DFT results

trigonal Ca4 O9 Ta2 (P-3c1, trigonal), (0001) facet by G0W0 from r2SCAN, with the vacuum from r2SCAN => surface G₀W₀ ionisation potential (IP) 5.23 eV, surface EA (G0W0) -1.81 eV
monoclinic ZnC4N2H14Br4 (P2_1/c, monoclinic), (0 1 0) facet by band alignment in G0W0 (on r2SCAN's bands) (remark: the crystal distorts in a learned potential) => surface G₀W₀ ionisation potential (IP) 8.33 eV, G0W0 electron affinity of the most stable surface 2.90 eV